We ran DFT (r2SCAN) on cubic K2SiH6 (space group Fm-3m) and found that its field gradient Vzz (K) is 0.00 ×10²¹ V/m², its field gradient Vzz (Si) is 0.00 ×10²¹ V/m², its field gradient Vzz (H) is 0.81 ×10²¹ V/m², its field gradient's asymmetry (H) is 0.00, its quadrupole coupling size (H) is 0.056 MHz and its highest NQR line (H) is 0.042 MHz. We ran DFT (r2SCAN) on La8PtAg2 (space group C2/m) and found that its nearest neighbours (La–Ag) is 3.04 Å and its nearest neighbours (La–Pt) is 3.07 Å. When Ca2AuGa4Al3 (space group P-4m2) is calculated with DFT (r2SCAN), the unscreened plasma energy of free electrons is 4.81 eV, the least unscreened plasma energy over polarisations is 2.21 eV, the lowest plasmon is 13.56 eV, the sunlight absorbed by an opaque piece is 38 %, the daylight through a 10 nm film is 17 % and the width of hyperbolic range is 0.30 eV. When Hf5Ge3 (space group P6_3/mcm) (at a pressure of 8 GPa) is calculated with MVS, the density of states within about 0.4 eV of the Fermi level is 0.412 states/eV per atom. When interstitial Ba in Ba2MgAs2 (space group Cmc21) is calculated with hybrid DFT (HSE06) (remark: further charges may be stable), the transition level above valence band (+2/+1) is 1.31 eV and the transition level below conduction band (+2/+1) is 0.15 eV. We ran r²SCAN+rVV10 on LiAgGa2Te4 (space group I-4) (T/K = 300) and found that its frequency below which heat is carried (50%) is 25 cm-1 and its frequency below which heat is carried (90%) is 62 cm-1. When Ho4PdGa12 (space group Im-3m) is calculated with DFT (r2SCAN), the phonon energy below which half of the resistivity at 77 K lies is 12 meV. When TlNbF8 (space group Amm2) is calculated with SCAN, the onset of strong absorption (10 per μm) is 4.409 eV, the reflectance at 589 nm is 7.775 %, the refractive index at 589 nm is 1.773, the extinction coefficient at 589 nm is 0.000, the refractive index at 193 nm is 1.935 and the extinction coefficient at 193 nm is 0.606.